First-principles data

tetragonal UIr₂B₂C (I4/mmm, tetragonal) by time-dependent LDA → main peak of electron energy loss by TDDFT 31.8 eV
trigonal Hf₂TiC₃ (P3̄m1, trigonal) by DFT-r2SCAN → density of states within about 0.2 eV of the Fermi level 0.126 states/eV per atom, shear modulus (Hill average) 189.2 GPa, Young's modulus (Hill average) 452.2 GPa, elastic constant C11 498.1 GPa, elastic constant C12 119.4 GPa, elastic constant C13 124.3 GPa
rhombohedral NaLaTe₂ (R3̄m, rhombohedral) by DFT-PBEsol → static dielectric constant 15
triclinic AlSi₂O₅(OH) (P1̄, triclinic) by r2SCAN+D4 → magnetic moment 0.0 μB per atom